Compound & Symmetry & System & Theory & Formation energy of H⁺ at hydrogen's donor level [eV] \\
\hline
Ga3O4F & No. 58 & H interstitial defect (H_i) & derived from HSE06, and from the study of a defect (r2SCAN, against HSE06's band edges) & 1.73 \\